Computed values

Task: estimate the MEAM (force field) result for MnNi2 [C2/m].
Answer: unit cell volume (6 atoms) 68.65 Å³

Task: estimate the PET-OMAD-S+D3(BJ) (machine-learned potential) result for RbCa2AsSe [I-4m2].
Answer: volume of the unit cell 381.9 Å³ and number of atoms in the cell 10

Task: estimate the RPBE result for Ru4SnSi3 [R3].
Answer: unit cell volume (hexagonal axes, 24 atoms) 352.1 Å³

Task: estimate the PET-OMat-S (machine-learned potential) result for Co2NiSi2 [R3m].
Answer: unit-cell volume (hexagonal axes, 15 atoms) 163.5 Å³

Q: What does r²SCAN give for Pd3Pt12Zn [P4/mmm]?
A: The cell volume V is 241.0 Å³ and the number of atoms in the cell is 16.

Q: What does GGA-PBEsol give for CaIn2GaAl [I-4m2]?
A: The unit cell volume (10 atoms) is 239.3 Å³.

Task: estimate the r²SCAN result for Li3SF [P63/mmc].
Answer: unit cell volume 137.4 Å³ and number of formula units Z 2

Q: What does HSE give for LaZr2NbO8 [I-4]?
A: The unit cell volume is 298.1 Å³, the number of atoms in the cell is 24 and the volume per atom is 12.42 Å³.

Task: estimate the HSE result for CaRh3GaGe [P-6m2].
Answer: volume of the unit cell (Z = 1) 102.3 Å³

Q: What does r²SCAN give for La3Ta2N5S2 [I4/mmm]?
A: The cell volume V is 390.0 Å³ and the number of atoms in the cell is 24.

Q: What does optB86b-vdW give for Pb4Ga4GeS12 [P-421c]?
A: The conventional cell volume is 987.8 Å³ and the number of formula units Z is 2.

Task: estimate the r2SCAN+U+rVV10 result for Fe5Br2Cl10 [P2/m].
Answer: cell volume (Z = 1) 395.4 Å³

Q: What does GGA-PBEsol give for PbCdTe2 [P3m1]?
A: The conventional cell volume is 156.6 Å³, the number of formula units Z is 1 and the volume per atom is 39.15 Å³.

Q: What does optB88-vdW give for YPb3 [Pm-3m]?
A: The unit-cell volume (4 atoms) is 116.1 Å³ and the volume per atom is 29.04 Å³.

Task: estimate the r²SCAN result for NiCu [Pnma].
Answer: cell volume V 87.60 Å³, number of atoms in the cell 8 and volume per atom 10.95 Å³

Task: estimate the r²SCAN result for NiTeSe [P-3m1].
Answer: unit cell volume (6 atoms) 124.3 Å³